Calculated properties

MS-PBEl predicts that Ti [No. 191] has a unit cell volume (3 atoms) of 51.46 Å³.
r2SCAN predicts that Sc$_2$AuLaTe$_6$ [No. 36] has a unit cell volume (Z = 4) of 1381 Å³ and a volume per atom of 34.52 Å³.
r2SCAN gives KNi9Ge4 [I4/mcm] a unit cell volume of 734.2 Å³, a number of formula units Z of 4 and a volume per atom of 13.11 Å³.
HSE06 gives chalcopyrite AlAgS$_2$ a unit cell volume of 342.7 Å³, a number of formula units Z of 4 and a volume per atom of 21.42 Å³.
optB86b-vdW predicts that HgPb$_2$Br$_6$ [No. 162] has a unit cell volume of 303.2 Å³ and a number of atoms in the cell of 9.
GFN1-xTB (tight binding) predicts that GeSi3 [P-4m2] has a unit cell volume of 90.21 Å³ and a number of atoms in the cell of 4.
HSE06 predicts that Al5N4P [Imm2] has a unit cell volume (Z = 2) of 238.3 Å³ and a volume per atom of 11.91 Å³.
mBEEF predicts that Ni$_3$Mg$_2$Si Laves phase has a unit cell volume (hexagonal axes, Z = 3) of 230.1 Å³ and a volume per atom of 12.78 Å³.